First-principles data

| Crystal | Symmetry | Functional | Result |
|---|---|---|---|
| C₁₄H₁₈CuMo₄N₁₀O₁₃ | P1̄ | r²SCAN+rVV10 | elastic constant (C24) 5.4 GPa; elastic constant (C25) 1.6 GPa; elastic constant (C26) 6.2 GPa; elastic constant (C34) 4.4 GPa; elastic constant (C35) 8.2 GPa; elastic constant (C36) -0.4 GPa |
| double perovskite Sr₂TmRuO₆ | - | r²SCAN | elastic constant (C44) 73.6 GPa; elastic constant (C55) 68.3 GPa; elastic constant (C66) 98.0 GPa; elastic constant (C15) -3.0 GPa; elastic constant (C25) 1.3 GPa; elastic constant (C35) 0.1 GPa |
| CsFeCl4 | Pnma | r²SCAN+U+rVV10 | elastic constant (C44) 3.4 GPa; elastic constant (C55) 7.5 GPa; elastic constant (C66) 1.1 GPa |
| SrTa₄S₈ | P1̄ | r²SCAN+rVV10 | elastic constant (C24) 0.0 GPa; elastic constant (C25) -0.6 GPa; elastic constant (C26) 0.0 GPa; elastic constant (C34) 0.0 GPa; elastic constant (C35) 0.5 GPa; elastic constant (C36) 0.0 GPa |
| TaNbSi | Fmmm | r²SCAN | elastic constant (C11) 331 GPa; elastic constant (C12) 151 GPa; elastic constant (C13) 156 GPa; elastic constant (C22) 384 GPa; elastic constant (C23) 114 GPa; elastic constant (C33) 381 GPa |
| NbPt6Zn | P4/mmm | r²SCAN | elastic constant (C11) 346 GPa; elastic constant (C12) 195 GPa; elastic constant (C13) 207 GPa; elastic constant (C33) 338 GPa; elastic constant (C44) 117 GPa; elastic constant (C66) 115 GPa |
| Sc4Pd2CuAl | R-3m | r²SCAN | elastic constant (C11) 160 GPa; elastic constant (C12) 85.8 GPa; elastic constant (C13) 67.3 GPa; elastic constant (C33) 171 GPa; elastic constant (C44) 38.9 GPa; elastic constant (C14) -8.1 GPa |
| ZrNb₂Sb | Cmcm | r²SCAN | elastic constant (C11) 196 GPa; elastic constant (C12) 82.6 GPa; elastic constant (C13) 129 GPa; elastic constant (C22) 241 GPa; elastic constant (C23) 129 GPa; elastic constant (C33) 194 GPa |